Computed values

Compound	Symmetry	Method	Remark	Result
AgH2As3O9	P-1	r2SCAN shifted to the HSE06 gap	-	direct absorption edge (α = 1 μm⁻¹) 3.31 eV; calculated absorption onset energy minus bandgap 0.56 eV; direct absorption edge (α = 10 μm⁻¹) 5.52 eV; optical absorption coefficient for vertical transitions at a wavelength of 589 nm 0.00 per μm; ideal solar cell efficiency for a 0.5 μm thick absorber with direct absorption only 2.7 %
hexagonal CdLiKH4	P63, No. 173	r2SCAN shifted to the HSE06 gap	-	direct absorption edge (α = 1 μm⁻¹) 5.21 eV; calculated absorption onset energy minus bandgap 0.09 eV; direct absorption edge (α = 10 μm⁻¹) 5.53 eV; optical absorption coefficient for vertical transitions at a wavelength of 589 nm 0.00 per μm; ideal solar cell efficiency for a 0.5 μm thick absorber with direct absorption only 0.0 %
triclinic C5H6F6O2	P1, No. 1	r2SCAN+rVV10 shifted to the HSE06 gap	-	direct absorption edge (α = 1 μm⁻¹) 7.79 eV; calculated absorption onset energy minus bandgap 0.08 eV; direct absorption edge (α = 10 μm⁻¹) 8.72 eV; optical absorption coefficient for vertical transitions at a wavelength of 589 nm 0.00 per μm; ideal solar cell efficiency for a 0.5 μm thick absorber with direct absorption only 0.0 %
trigonal WInLaO6	P-31c, No. 163	r2SCAN shifted to the HSE06 gap	-	direct absorption edge (α = 1 μm⁻¹) 4.32 eV; calculated absorption onset energy minus bandgap 0.17 eV; direct absorption edge (α = 10 μm⁻¹) 4.67 eV; optical absorption coefficient for vertical transitions at a wavelength of 589 nm 0.00 per μm; ideal solar cell efficiency for a 0.5 μm thick absorber with direct absorption only 0.0 %
trigonal VCaRbBr6	P312, No. 149	r2SCAN+U+rVV10 shifted to the HSE06 gap	-	direct absorption edge (α = 1 μm⁻¹) 2.83 eV; calculated absorption onset energy minus bandgap 0.16 eV; direct absorption edge (α = 10 μm⁻¹) 4.03 eV; optical absorption coefficient for vertical transitions at a wavelength of 589 nm 0.00 per μm; ideal solar cell efficiency for a 0.5 μm thick absorber with direct absorption only 4.9 %
rhombohedral rubidium iodate (RbIO3)	R3m, No. 160	r2SCAN shifted to the HSE06 gap	-	direct absorption edge (α = 1 μm⁻¹) 3.98 eV; calculated absorption onset energy minus bandgap 0.00 eV; direct absorption edge (α = 10 μm⁻¹) 4.47 eV; optical absorption coefficient for vertical transitions at a wavelength of 589 nm 0.00 per μm; ideal solar cell efficiency for a 0.5 μm thick absorber with direct absorption only 0.0 %
Na2CuP2O7	P21/c	r2SCAN shifted to the HSE06 gap	-	direct absorption edge (α = 1 μm⁻¹) 4.44 eV; calculated absorption onset energy minus bandgap 0.30 eV; direct absorption edge (α = 10 μm⁻¹) 4.72 eV; optical absorption coefficient for vertical transitions at a wavelength of 589 nm 0.00 per μm; ideal solar cell efficiency for a 0.5 μm thick absorber with direct absorption only 0.0 %
monoclinic C2H3N3S	P21/c, No. 14	r2SCAN+rVV10 shifted to the HSE06 gap	-	direct absorption edge (α = 1 μm⁻¹) 4.55 eV; calculated absorption onset energy minus bandgap 0.02 eV; direct absorption edge (α = 10 μm⁻¹) 4.61 eV; optical absorption coefficient for vertical transitions at a wavelength of 589 nm 0.00 per μm; ideal solar cell efficiency for a 0.5 μm thick absorber with direct absorption only 0.0 %
K3SmNb2O8	P-3m1	r2SCAN shifted to the HSE06 gap	4f levels left out	direct absorption edge (α = 1 μm⁻¹) 5.95 eV; calculated absorption onset energy minus bandgap 0.07 eV; direct absorption edge (α = 10 μm⁻¹) 6.35 eV; optical absorption coefficient for vertical transitions at a wavelength of 589 nm 0.00 per μm; ideal solar cell efficiency for a 0.5 μm thick absorber with direct absorption only 0.0 %
monoclinic CaCsAsS4	P21/m, No. 11	r2SCAN+rVV10 shifted to the HSE06 gap	-	direct absorption edge (α = 1 μm⁻¹) 3.34 eV; calculated absorption onset energy minus bandgap 0.24 eV; direct absorption edge (α = 10 μm⁻¹) 3.92 eV; optical absorption coefficient for vertical transitions at a wavelength of 589 nm 0.00 per μm; ideal solar cell efficiency for a 0.5 μm thick absorber with direct absorption only 2.0 %
monoclinic W2TlNaO8	P2/c, No. 13	r2SCAN shifted to the HSE06 gap	-	direct absorption edge (α = 1 μm⁻¹) 4.04 eV; calculated absorption onset energy minus bandgap 0.13 eV; direct absorption edge (α = 10 μm⁻¹) 4.16 eV; optical absorption coefficient for vertical transitions at a wavelength of 589 nm 0.00 per μm; ideal solar cell efficiency for a 0.5 μm thick absorber with direct absorption only 0.0 %
monoclinic C4H8Br2CdN8	P21/c, No. 14	r2SCAN+rVV10 shifted to the HSE06 gap	-	direct absorption edge (α = 1 μm⁻¹) 5.19 eV; calculated absorption onset energy minus bandgap 0.45 eV; direct absorption edge (α = 10 μm⁻¹) 5.41 eV; optical absorption coefficient for vertical transitions at a wavelength of 589 nm 0.00 per μm; ideal solar cell efficiency for a 0.5 μm thick absorber with direct absorption only 0.0 %
NdAl3Br12	P3121	r2SCAN+rVV10 shifted to the HSE06 gap	4f levels left out	direct absorption edge (α = 1 μm⁻¹) 4.64 eV; calculated absorption onset energy minus bandgap 0.01 eV; direct absorption edge (α = 10 μm⁻¹) 5.60 eV; optical absorption coefficient for vertical transitions at a wavelength of 589 nm 0.00 per μm; ideal solar cell efficiency for a 0.5 μm thick absorber with direct absorption only 0.0 %
triclinic Ti5La4Te3O24	P1, No. 1	r2SCAN shifted to the HSE06 gap	-	direct absorption edge (α = 1 μm⁻¹) 3.33 eV; calculated absorption onset energy minus bandgap 0.07 eV; direct absorption edge (α = 10 μm⁻¹) 4.34 eV; optical absorption coefficient for vertical transitions at a wavelength of 589 nm 0.00 per μm; ideal solar cell efficiency for a 0.5 μm thick absorber with direct absorption only 1.8 %
monoclinic TaOBr2Cl	C2/m, No. 12	r2SCAN+rVV10 shifted to the HSE06 gap	-	direct absorption edge (α = 1 μm⁻¹) 3.49 eV; calculated absorption onset energy minus bandgap 0.04 eV; direct absorption edge (α = 10 μm⁻¹) 3.86 eV; optical absorption coefficient for vertical transitions at a wavelength of 589 nm 0.00 per μm; ideal solar cell efficiency for a 0.5 μm thick absorber with direct absorption only 1.3 %
monoclinic Hf2ON2	C2, No. 5	r2SCAN shifted to the HSE06 gap	-	direct absorption edge (α = 1 μm⁻¹) 3.59 eV; calculated absorption onset energy minus bandgap 0.04 eV; direct absorption edge (α = 10 μm⁻¹) 3.89 eV; optical absorption coefficient for vertical transitions at a wavelength of 589 nm 0.00 per μm; ideal solar cell efficiency for a 0.5 μm thick absorber with direct absorption only 0.9 %
triclinic C18H14F4N2O2	P-1, No. 2	r2SCAN+rVV10 shifted to the HSE06 gap	-	direct absorption edge (α = 1 μm⁻¹) 3.90 eV; calculated absorption onset energy minus bandgap 0.06 eV; direct absorption edge (α = 10 μm⁻¹) 5.26 eV; optical absorption coefficient for vertical transitions at a wavelength of 589 nm 0.00 per μm; ideal solar cell efficiency for a 0.5 μm thick absorber with direct absorption only 0.1 %
monoclinic PbH3SBr3	Cm, No. 8	r2SCAN+rVV10 shifted to the HSE06 gap	-	direct absorption edge (α = 1 μm⁻¹) 3.77 eV; calculated absorption onset energy minus bandgap 0.23 eV; direct absorption edge (α = 10 μm⁻¹) 3.94 eV; optical absorption coefficient for vertical transitions at a wavelength of 589 nm 0.00 per μm; ideal solar cell efficiency for a 0.5 μm thick absorber with direct absorption only 0.3 %
NaSm3Ti2Sb2O14	C2/m	r2SCAN shifted to the HSE06 gap	4f levels left out	direct absorption edge (α = 1 μm⁻¹) 4.48 eV; calculated absorption onset energy minus bandgap 0.43 eV; direct absorption edge (α = 10 μm⁻¹) 4.95 eV; optical absorption coefficient for vertical transitions at a wavelength of 589 nm 0.00 per μm; ideal solar cell efficiency for a 0.5 μm thick absorber with direct absorption only 0.0 %
monoclinic lithium hafnate (Li2HfO3)	C2/c, No. 15	r2SCAN shifted to the HSE06 gap	-	direct absorption edge (α = 1 μm⁻¹) 6.58 eV; calculated absorption onset energy minus bandgap 0.56 eV; direct absorption edge (α = 10 μm⁻¹) 6.95 eV; optical absorption coefficient for vertical transitions at a wavelength of 589 nm 0.00 per μm; ideal solar cell efficiency for a 0.5 μm thick absorber with direct absorption only 0.0 %
orthorhombic CoLi4F6	Cmcm, No. 63	r2SCAN+U shifted to the HSE06 gap	-	direct absorption edge (α = 1 μm⁻¹) 5.64 eV; calculated absorption onset energy minus bandgap 0.33 eV; direct absorption edge (α = 10 μm⁻¹) 8.31 eV; optical absorption coefficient for vertical transitions at a wavelength of 589 nm 0.00 per μm; ideal solar cell efficiency for a 0.5 μm thick absorber with direct absorption only 0.0 %
monoclinic Ni(C2H8N2)(C2O4)	C2/m, No. 12	r2SCAN+rVV10 shifted to the HSE06 gap	-	direct absorption edge (α = 1 μm⁻¹) 4.17 eV; calculated absorption onset energy minus bandgap 0.37 eV; direct absorption edge (α = 10 μm⁻¹) 4.85 eV; optical absorption coefficient for vertical transitions at a wavelength of 589 nm 0.00 per μm; ideal solar cell efficiency for a 0.5 μm thick absorber with direct absorption only 0.0 %
tetragonal TiRb2Cl5F	I4mm, No. 107	r2SCAN+rVV10 shifted to the HSE06 gap	-	direct absorption edge (α = 1 μm⁻¹) 3.61 eV; calculated absorption onset energy minus bandgap 0.19 eV; direct absorption edge (α = 10 μm⁻¹) 3.84 eV; optical absorption coefficient for vertical transitions at a wavelength of 589 nm 0.00 per μm; ideal solar cell efficiency for a 0.5 μm thick absorber with direct absorption only 0.9 %
tetragonal Ga4BaSb2O12	I4/m, No. 87	r2SCAN shifted to the HSE06 gap	-	direct absorption edge (α = 1 μm⁻¹) 5.07 eV; calculated absorption onset energy minus bandgap 0.55 eV; direct absorption edge (α = 10 μm⁻¹) 5.78 eV; optical absorption coefficient for vertical transitions at a wavelength of 589 nm 0.00 per μm; ideal solar cell efficiency for a 0.5 μm thick absorber with direct absorption only 0.0 %
Cs2LaCeS4	P2/m	r2SCAN+rVV10 shifted to the HSE06 gap	-	direct absorption edge (α = 1 μm⁻¹) 3.14 eV; calculated absorption onset energy minus bandgap 0.25 eV; direct absorption edge (α = 10 μm⁻¹) 5.24 eV; optical absorption coefficient for vertical transitions at a wavelength of 589 nm 0.00 per μm; ideal solar cell efficiency for a 0.5 μm thick absorber with direct absorption only 3.0 %
triclinic C5H8O3S	P-1, No. 2	r2SCAN+rVV10 shifted to the HSE06 gap	-	direct absorption edge (α = 1 μm⁻¹) 5.58 eV; calculated absorption onset energy minus bandgap 0.10 eV; direct absorption edge (α = 10 μm⁻¹) 6.67 eV; optical absorption coefficient for vertical transitions at a wavelength of 589 nm 0.00 per μm; ideal solar cell efficiency for a 0.5 μm thick absorber with direct absorption only 0.0 %
trigonal yttrium chloride (YCl3)	P-31c, No. 163	r2SCAN+rVV10 shifted to the HSE06 gap	-	direct absorption edge (α = 1 μm⁻¹) 6.28 eV; calculated absorption onset energy minus bandgap 0.24 eV; direct absorption edge (α = 10 μm⁻¹) 6.42 eV; optical absorption coefficient for vertical transitions at a wavelength of 589 nm 0.00 per μm; ideal solar cell efficiency for a 0.5 μm thick absorber with direct absorption only 0.0 %
monoclinic RhLiP4O12	C2/c, No. 15	r2SCAN shifted to the HSE06 gap	-	direct absorption edge (α = 1 μm⁻¹) 3.93 eV; calculated absorption onset energy minus bandgap 0.12 eV; direct absorption edge (α = 10 μm⁻¹) 5.83 eV; optical absorption coefficient for vertical transitions at a wavelength of 589 nm 0.00 per μm; ideal solar cell efficiency for a 0.5 μm thick absorber with direct absorption only 0.1 %
LaHfSbO6	P-31c	r2SCAN shifted to the HSE06 gap	-	direct absorption edge (α = 1 μm⁻¹) 5.87 eV; calculated absorption onset energy minus bandgap 0.42 eV; direct absorption edge (α = 10 μm⁻¹) 6.16 eV; optical absorption coefficient for vertical transitions at a wavelength of 589 nm 0.00 per μm; ideal solar cell efficiency for a 0.5 μm thick absorber with direct absorption only 0.0 %
monoclinic CH7CuN9	C2/c, No. 15	r2SCAN+rVV10 shifted to the HSE06 gap	-	direct absorption edge (α = 1 μm⁻¹) 3.30 eV; calculated absorption onset energy minus bandgap 0.10 eV; optical absorption coefficient for vertical transitions at a wavelength of 589 nm 0.00 per μm; ideal solar cell efficiency for a 0.5 μm thick absorber with direct absorption only 1.9 %
orthorhombic Bi2Sr2O5	Ima2, No. 46	r2SCAN shifted to the HSE06 gap	-	direct absorption edge (α = 1 μm⁻¹) 3.03 eV; calculated absorption onset energy minus bandgap 0.35 eV; direct absorption edge (α = 10 μm⁻¹) 3.60 eV; optical absorption coefficient for vertical transitions at a wavelength of 589 nm 0.00 per μm; ideal solar cell efficiency for a 0.5 μm thick absorber with direct absorption only 4.5 %
tetragonal K2AsBr5	I4mm, No. 107	r2SCAN+rVV10 shifted to the HSE06 gap	-	direct absorption edge (α = 1 μm⁻¹) 3.60 eV; calculated absorption onset energy minus bandgap 0.26 eV; direct absorption edge (α = 10 μm⁻¹) 3.65 eV; optical absorption coefficient for vertical transitions at a wavelength of 589 nm 0.00 per μm; ideal solar cell efficiency for a 0.5 μm thick absorber with direct absorption only 0.8 %